First-principles data

* Ti2NbMoCu2 in P4mm, (001) surface: learned potential, on a structure that it relaxed and DFT didn't hydrogen adsorption energy predicted by a machine-learning interatomic potential on a structure optimised by the potential rather than by DFT -0.75 eV, CH3 adsorption energy from a machine learning potential (structure relaxed with that potential, not DFT) 0.21 eV, E_ads(H) − E_ads(CH3) (ML potential energies and geometry, not DFT-relaxed) -0.95 eV